[r²SCAN] Li2CuP [P63/mmc]: EFG asymmetry (P) = 0.00
[r²SCAN+rVV10] Rb3TaTe4 [I-43m, no. 217]: EFG asymmetry (Te) = 0.00
[r²SCAN+rVV10] CsRb3O2 [Pn-3m]: EFG asymmetry (O) = 0.00, size of the O NMR quadrupolar coupling CQ = 0.844 MHz, highest O NQR frequency = 0.253 MHz
[r²SCAN] NiPd6Au2 [C2/m, no. 12]: EFG asymmetry (Ni) = 0.25
[r²SCAN+U] Cu2CoO4 [Fd-3m]: EFG asymmetry (O) = 0.00, size of the O NMR quadrupolar coupling CQ = 1.18 MHz, highest O NQR frequency = 0.355 MHz
[r²SCAN+rVV10] CsNa3Pb4Cl12 [Im-3, no. 204]: EFG asymmetry (Pb) = 0.00, electric field gradient (EFG) Vzz at chlorine nuclei = 6.58 ×10²¹ V/m², EFG asymmetry (Cl) = 0.52, size of the Cl NMR quadrupolar coupling CQ = 13.0 MHz, highest Cl NQR frequency = 6.78 MHz
[r²SCAN] Na5AmO6 [C2/m, no. 12]: EFG asymmetry (Am) = 0.29
[r²SCAN] Pb2IrF8 [C2/m, no. 12]: EFG asymmetry (Pb) = 0.99